DFT results

When inverse spinel NiGa2O4 (No. 74) (temperature: 300) is calculated with r2SCAN+U+rVV10, the 4-phonon to total scattering rate ratio τ_4ph⁻¹/τ_tot⁻¹ for heat-carrying modes (phonon BTE, r2SCAN+U, 300 K) is 3.1 % and the phonon mean free path at 50% cumulative lattice thermal conductivity at 300 K (BTE, r2SCAN+U) is 234.4 nm.